| Crystal | Symmetry | Method | Remark | Result |
|---|---|---|---|---|
| boron sulfide | P6₃/mcm, No. 193 | r²SCAN | - | magnetic moment per formula unit 0.00 μB |
| MoNiP₈ (molybdenum nickel phosphide) | P3̄1c, No. 163 | r²SCAN | - | total spin moment 0.00 μB/formula unit |
| Rb₂TaF₇ (rubidium tantalum fluoride) | Pmmn, No. 59 | r²SCAN | - | magnetic moment 0.00 μB/formula unit |
| Hf₂CS₂ | P3̄m1, No. 164 | rev-vdW-DF2 | - | magnetic moment per formula unit 0.00 μB |
| intermetallic NiIrCo₂ | F222, No. 22 | LDA+SOC | another spin order may be lower | magnetic moment 3.46 μB/formula unit |
| K2Ag2SnSe4 | P2/c | GGA-PBE | - | net moment per formula unit 0.00 μB |
| Sr₂InGe (strontium indium germanide) | Amm2, No. 38 | r2SCAN+rVV10 | - | magnetic moment 0.00 μB per formula unit |
| Ca7MnIr2O12 | R32 | PBE+U | another spin order may be lower | magnetic moment 5.92 μB per formula unit |
| Sr₂YO₃ (strontium yttrium oxide) | Immm, No. 71 | r²SCAN | - | net magnetic moment 0.00 μB per formula unit |
| Mg₂BN₂Cl | C2/c, No. 15 | r²SCAN | - | total spin moment per formula unit 0.00 μB |
| intermetallic Mn₂Pd₆Cu | P4₂/mnm, No. 136 | r²SCAN | - | total magnetic moment 0.00 μB/formula unit |
| Au₅SbS₄ | Pbcm, No. 57 | r2SCAN+rVV10 | - | total spin moment per formula unit 0.00 μB |
| Sb₃SeS₃ | P1̄, No. 2 | r2SCAN+D4 | - | total magnetic moment 0.00 μB/formula unit |
| TiAuB | P-3m1 | r²SCAN | - | magnetic moment per formula unit 0.00 μB |
| intermetallic FePt₆Ni | P4/mmm, No. 123 | HLE17 | - | magnetic moment per formula unit 1.59 μB |
| Y₂BiO₂ (yttrium bismuth oxide) | I4/mmm, No. 139 | r2SCAN+rVV10 | - | total magnetic moment per formula unit 0.00 μB |
| Sr₃WV₂O₉ (strontium tungsten vanadium oxide) | P6₃/mmc, No. 194 | PBE+U | - | net magnetic moment 0.00 μB/formula unit |
| YCoGa₃Ge (yttrium cobalt gallium germanide) | I4/mmm, No. 139 | r²SCAN | the magnetic order is undecided | net magnetic moment 0.70 μB/formula unit |
| Eu2STe | P4/mmm | GGA-PBEsol | another spin order may be lower | magnetic moment 13.90 μB per formula unit |
| intermetallic CoNiCu | P3m1, No. 156 | LDA | other calculations of this phase find no net moment | magnetic moment 2.04 μB per formula unit |
| aluminum arsenate | Cmmm, No. 65 | GGA-PBE | - | magnetic moment 0.00 μB per formula unit |
| BiFe2CoO6 | P21/c | r²SCAN | - | magnetic moment 0.00 μB/formula unit |
| MnCo2Sn | Fm-3m | r²SCAN | - | total magnetic moment 5.23 μB per formula unit |
| NiBa₃Sb₂O₉ | P6₃mc, No. 186 | HSE06+D3 | in its own antiferromagnetic order | magnetic moment 0.00 μB/formula unit |
| CaSc3O5 | Cmcm | r²SCAN | - | net moment 0.00 μB/formula unit |
| TbNiPtGe (terbium nickel platinum germanide) | Pna2₁, No. 33 | GGA-PBE | 4f moments left out | magnetic moment 0.00 μB per formula unit |
| intermetallic Ca₂AgGa | Amm2, No. 38 | r²SCAN | - | net moment 0.00 μB per formula unit |
| manganese phosphorus triselenide | R3̄, No. 148 | r2SCAN+rVV10 | - | magnetic moment per formula unit 0.00 μB |
| AgPdZr₂F₁₁ (silver palladium zirconium fluoride) | C2/m, No. 12 | r²SCAN | - | magnetic moment per formula unit 0.00 μB |
| PdNi5 | P-62m | MS-B86bl | another spin order may be lower | net moment 3.94 μB/formula unit |
| TlWSbO6 | Ima2 | r2SCAN+rVV10 | - | net magnetic moment per formula unit 0.00 μB |
| intermetallic MgEu₄Ni | F4̄3m, No. 216 | PBE+U | another spin order may be lower | net magnetic moment per formula unit 29.62 μB |